{"formula": "BaCu2HfSe4", "sg": "C2/m", "xc": "r2SCAN+rVV10", "net moment per formula unit [μB]": 0.00}
{"formula": "Fe₃Co₂Ga₃", "sg": "#160", "xc": "r²SCAN", "net moment per formula unit [μB]": 9.88}
{"formula": "FePt₂Cd", "sg": "#123", "xc": "r²SCAN", "net moment per formula unit [μB]": 0.00}
{"formula": "Pb2RuTaO6", "sg": "Pmm2", "xc": "r2SCAN+rVV10", "remark": "another spin order may be lower", "net moment per formula unit [μB]": 1.01}
{"formula": "Ag₂CdSiSeS₃", "sg": "#8", "xc": "r²SCAN", "net moment per formula unit [μB]": 0.00}
{"formula": "NaOs₃O₉", "sg": "#164", "xc": "r²SCAN", "net moment per formula unit [μB]": 0.00}
{"formula": "FeCoB2", "sg": "P21/m", "xc": "SCAN", "remark": "other calculations of this phase find no net moment", "net moment per formula unit [μB]": 1.14}
{"formula": "Ag₃RuI₂Cl₆", "sg": "#12", "xc": "r2SCAN+rVV10", "net moment per formula unit [μB]": 0.00}
{"formula": "Pr₃Os", "sg": "#62", "xc": "r²SCAN", "remark": "4f moments left out", "net moment per formula unit [μB]": 0.00}
{"formula": "MoCoGe", "sg": "#189", "xc": "LDA", "remark": "another spin order may be lower", "net moment per formula unit [μB]": 0.50}
{"formula": "CoPd₂Ni₆", "sg": "#12", "xc": "MS-B86bl", "remark": "another spin order may be lower", "net moment per formula unit [μB]": 6.94}
{"formula": "Mo10Si5P", "sg": "I422", "xc": "r²SCAN", "net moment per formula unit [μB]": 0.00}
{"formula": "NiTi(PO₄)₂", "sg": "#58", "xc": "r2SCAN+U", "remark": "the magnetic order is undecided", "net moment per formula unit [μB]": 0.00}
{"formula": "SrFe₂OS₂", "sg": "#59", "xc": "LDA", "remark": "other calculations of this phase find no net moment", "net moment per formula unit [μB]": 6.38}
{"formula": "CaMgSi2N4", "sg": "I-4", "xc": "r²SCAN", "net moment per formula unit [μB]": 0.00}
{"formula": "LaBi₂O₄Br", "sg": "#123", "xc": "r²SCAN", "net moment per formula unit [μB]": 0.00}
{"formula": "ZrCrRh₂", "sg": "#47", "xc": "PBEsol+SOC", "net moment per formula unit [μB]": 0.00}
{"formula": "Bi₃RuFe₂O₉", "sg": "#164", "xc": "r²SCAN", "remark": "another spin order may be lower", "net moment per formula unit [μB]": 11.02}
{"formula": "PuOsB₄", "sg": "#65", "xc": "HSE", "remark": "not the ground state", "net moment per formula unit [μB]": 5.02}
{"formula": "potassium pyrophosphate (K₄P₂O₇)", "sg": "#5", "xc": "r²SCAN", "net moment per formula unit [μB]": 0.00}
{"formula": "Co₂Se₃S₁₅", "sg": "#146", "xc": "GGA-PBE", "net moment per formula unit [μB]": 0.00}
{"formula": "Cd₄Si₂O₇F₂", "sg": "#14", "xc": "r²SCAN", "net moment per formula unit [μB]": 0.00}
{"formula": "CsBiS₂", "sg": "#166", "xc": "r²SCAN", "net moment per formula unit [μB]": 0.00}
{"formula": "delafossite AgScO2", "sg": "R-3m", "xc": "r2SCAN+rVV10", "net moment per formula unit [μB]": 0.00}
{"formula": "BaLaCoO₄", "sg": "#107", "xc": "r2SCAN+U", "remark": "the magnetic order is undecided", "net moment per formula unit [μB]": 2.00}
{"formula": "Zn₃GeO₅", "sg": "#14", "xc": "r²SCAN", "net moment per formula unit [μB]": 0.00}
{"formula": "Mn₂Pt₅Ga", "sg": "#55", "xc": "r²SCAN", "net moment per formula unit [μB]": 0.00}
{"formula": "Y₄O₅", "sg": "#12", "xc": "r²SCAN", "remark": "the magnetic order is undecided", "net moment per formula unit [μB]": 0.32}
{"formula": "FeCoNi", "sg": "I4mm", "xc": "revPBE", "net moment per formula unit [μB]": 4.90}
{"formula": "Gd3BiO6", "sg": "R-3m", "xc": "r²SCAN", "net moment per formula unit [μB]": 0.00}
{"formula": "SrAuIn", "sg": "#62", "xc": "r2SCAN+rVV10", "net moment per formula unit [μB]": 0.00}
{"formula": "BiSb₃O₆", "sg": "#198", "xc": "HSE", "net moment per formula unit [μB]": 0.00}